intermetallic TaAgZn₂ [P4mm]; HSE06; lowest ω_opt(Γ) (< 0 if imaginary): 94.15 1/cm
intermetallic Y₅Sn₁₃ [Immm]; r2SCAN; average QTAIM atomic volume of Y: 17.2 Å3; average QTAIM atomic volume of Sn: 29.9 Å3
Cs₃Rb₂CuSbAs [R3m]; PBEsol; hole eff. mass (directional harmonic avg.): 0.981 m_0
manganese palladium titanium selenide MnPdTiSe₄ [Cm]; r2SCAN; C46: -2.2 GPa
C₁₄H₉Cu₂N₅S₂ [P1̄]; r2SCAN+rVV10; bandgap pressure coefficient αP: -47.7 meV/GPa; theoretical hydrostatic deformation potential of the gap (dE_g/dlnV): 0.99 eV; theoretical derivative of the smallest direct gap with respect to ln V: 0.92 eV; bulk modulus: 20.8 GPa
H₅As₃O₁₀ [P1̄]; r2SCAN+rVV10; volumetric mass density: 3.63 g cm⁻³; energy relative to competing phases: -21 meV atom⁻¹; E_coh: 3.94 eV atom⁻¹
strontium cobalt ruthenium oxide Sr₄CoRuO₈ [Cmmm]; HSE06; max. abs. magnetic moment per Co atom (within atomic spheres): 3.05 μ_B; max. abs. magnetic moment per Ru atom (within atomic spheres): 1.65 μ_B; max. abs. magnetic moment per O atom (within atomic spheres): 0.23 μ_B
sodium scandium indium sulfide Na₃ScIn₂S₆ [C2/m]; r2SCAN; G: 33 GPa; tensile modulus: 83 GPa
thallium nickel gallium fluoride TlNiGaF₆ [P312], neutral missing fluorine atom, 27-atom supercell; r2SCAN; total spin moment ms of the cell: 5 μ_B; max. atomic spin moment ms: 1.758 μ_B
InB₃AsSb₃ [Amm2]; MACE-MPA-0 (machine-learned potential); average volume per atom: 20.8 Å³/atom
intermetallic Sr₂Ag₃ZnGa₄ [P4̄m2]; r2SCAN; Sr 4d PDOS at EF (states/eV/Sr atom): 0.51; Ag 4d PDOS at EF (states/eV/Ag atom): 0.069; Zn 3d PDOS at EF (states/eV/Zn atom): 0.014; Ga 4s PDOS at EF (states/eV/Ga atom): 0.048; Ga 4p PDOS at EF (states/eV/Ga atom): 0.59
lanthanum nickel rhodium silicide LaNiRhSi₂ [I4̄m2]; r2SCAN; imaginary dielectric function ε2 (interband only) at 0.5 eV: 54; imaginary dielectric function ε2 (interband only) at 0.75 eV: 41; imaginary dielectric function ε2 (interband only) at 1 eV: 24; imaginary dielectric function ε2 (interband only) at 1.25 eV: 17; imaginary dielectric function ε2 (interband only) at 1.5 eV: 14; imaginary dielectric function ε2 (interband only) at 2 eV: 12